Q: What does r²SCAN+rVV10 give for Ba2Pd3AgSb4 in #115?
A: The distance to the convex hull is 10 meV atom⁻¹, the cohesive energy Ec is 4.02 eV per atom, the DOS at EF is 0.43 per eV per atom, the unrenormalized Sommerfeld coefficient γ0 is 10.1 mJ/(mol K²), the density ρ is 8.00 g/cc and the formation energy E_f calculated with spin–orbit coupling (SOC) is -0.805 eV per atom.

Q: What does r²SCAN+rVV10 give for La6As3Se2S in #12?
A: The distance to the convex hull is 4 meV atom⁻¹, the cohesive energy Ec is 5.71 eV per atom, the DOS at EF is 0.39 per eV per atom, the unrenormalized Sommerfeld coefficient γ0 is 11.0 mJ/(mol K²) and the density ρ is 6.10 g/cc.

Task: estimate the r2SCAN meta-GGA result for LaPdZn3 in #194.
Answer: distance to the convex hull 89 meV atom⁻¹, cohesive energy Ec 2.95 eV per atom, DOS at EF 0.50 per eV per atom, unrenormalized Sommerfeld coefficient γ0 5.90 mJ/(mol K²) and density ρ 7.54 g/cc

Task: estimate the r2SCAN meta-GGA result for MnRu4Al3 in #47.
Answer: distance to the convex hull 24 meV atom⁻¹, cohesive energy Ec 5.48 eV per atom, DOS at EF 0.74 per eV per atom, unrenormalized Sommerfeld coefficient γ0 14.00 mJ/(mol K²) and density ρ 8.45 g/cc

Q: What does r2SCAN meta-GGA give for ZrNbZn4 in #216?
A: The distance to the convex hull is 23 meV atom⁻¹, the cohesive energy Ec is 3.28 eV per atom, the DOS at EF is 0.48 per eV per atom, the unrenormalized Sommerfeld coefficient γ0 is 6.84 mJ/(mol K²) and the density ρ is 7.88 g/cc.

Q: What does r²SCAN+rVV10 give for La4AsNSe2 in #10?
A: The distance to the convex hull is 89 meV atom⁻¹, the cohesive energy Ec is 5.71 eV per atom, the DOS at EF is 0.37 per eV per atom, the unrenormalized Sommerfeld coefficient γ0 is 7.04 mJ/(mol K²) and the density ρ is 6.42 g/cc.

Task: estimate the r2SCAN meta-GGA result for Y2RuRh in #123.
Answer: distance to the convex hull 6 meV atom⁻¹, cohesive energy Ec 5.60 eV per atom, DOS at EF 0.44 per eV per atom, unrenormalized Sommerfeld coefficient γ0 4.12 mJ/(mol K²) and density ρ 8.05 g/cc

Task: estimate the r²SCAN+rVV10 result for HgSb2 in #164.
Answer: distance to the convex hull 41 meV atom⁻¹, cohesive energy Ec 2.07 eV per atom, DOS at EF 0.32 per eV per atom, unrenormalized Sommerfeld coefficient γ0 2.28 mJ/(mol K²), density ρ 8.61 g/cc and formation energy E_f calculated with spin–orbit coupling (SOC) 0.038 eV per atom